r2SCAN+rVV10 shifted to the HSE06 gap run on Ca8AuBi5 [I-4] finished: ordinary refractive index at 589 nm = 4.19, index of refraction along c at a wavelength of 589 nm = 4.11
r²SCAN run on CuNbTe2 [P63mc] finished: net spin moment = 0.00 Bohr magnetons per atom
HSE run on AgCuMgSiSe4 [#82] finished: E_form = -0.66 eV atom⁻¹
r2SCAN+U run on RbTl2PuF6 [#14] finished: energy above the convex hull = 67 meV per atom, calculated density = 6.53 g/cm^3
r²SCAN run on Na2ZnGe [#63] finished: rigidity modulus = 18.6 GPa, Young modulus = 45.2 GPa, Poisson's ratio ν = 0.22, calculated density = 3.33 g/cm^3, bulk modulus B = 26.3 GPa, universal anisotropy = 1.1
HSE run on Sr14Nb6O29 [#1] finished: calculated electronic band gap = 5.07 eV
r2SCAN+rVV10 run on Te2SO7 [#31] finished: averaged Te self-IFC = 385 N/m, averaged S self-IFC = 1158 N/m, averaged O self-IFC = 290 N/m
r²SCAN run on Sc4HfN4 [#166] finished: calculated density = 5.91 g/cm^3, decomposition energy (negative if stable) = 47 meV per atom, cohesive energy of the solid = 6.53 eV atom⁻¹, density of states at the Fermi energy = 0.36 per eV per atom
r2SCAN+SOC run on PdSe6Br2 [#2], p-type transport (remark: The undoped crystal's own electrons and holes change the coefficient by 10 μV/K or more up to 10¹⁹ per cm³ at 900 K, and the second set's often at heavier doping and lower temperature too. Those values hang on the gap, and on giving electrons and holes the same relaxation time. r2SCAN usually makes a gap too narrow. HSE06 gives these bands a gap of 1.60 eV) finished: thermoelectric power (TEP) at 300 K with doping of 1e+18 per cubic centimetre = 543 μV K⁻¹, thermoelectric power (TEP) at 300 K with doping of 1e+19 per cubic centimetre = 346 μV K⁻¹, thermoelectric power (TEP) at 300 K with doping of 1e+20 per cubic centimetre = 163 μV K⁻¹, thermoelectric power (TEP) at 300 K with doping of 1e+21 per cubic centimetre = 52 μV K⁻¹
r2SCAN+rVV10 run on film of cubic MgAl2O4 (110) on cubic Mo (110) (remark: an idealized interface; this method failed its lab check) finished: inverse interface capacitance with both electronic and lattice screening = -1.3 m²/F, extra SiO₂-equivalent thickness with electronic and lattice screening = -0.5 angstrom
r²SCAN run on Ho5Si3C [#193] finished: interband imaginary permittivity ε″ at 3 eV = 12, interband imaginary permittivity ε″ at 5 eV = 8.9
r²SCAN run on Zr2PdPt [#31] finished: PDOS(EF) of zirconium 4d orbitals per eV per atom of Zr = 0.91, PDOS(EF) of palladium 4d orbitals per eV per atom of Pd = 0.13, PDOS(EF) of platinum 5d orbitals per eV per atom of Pt = 0.12
revTPSS run on GaAl4 [P-3m1] finished: atomic volume = 16.3 Å³/atom
r2SCAN+rVV10 with HSE06 band edges run on orthorhombic Si2N2O (110) contacted by cubic Mo (110) (remark: this method failed a lab check: a barrier's change between two metals on one substrate) finished: electron injection barrier = 3.62 eV, hole injection barrier = 3.03 eV
r2SCAN+rVV10 run on C12H12HoNaO12 [#20] finished: occupation n_5d per Ho atom = 1.2, centroid of the occupied Ho 5d PDOS (E_VBM = 0) = -4.21 eV, occupation n_1s per H atom = 0.5, centroid of the occupied H 1s PDOS (E_VBM = 0) = -5.90 eV, occupation n_2p per C atom = 2.4, centroid of the occupied C 2p PDOS (E_VBM = 0) = -4.96 eV
rVV10 run on CaAl2S4 [R-3m] finished: lowest q = 0 optical phonon frequency ν_opt (minus sign if imaginary) = 57.54 1/cm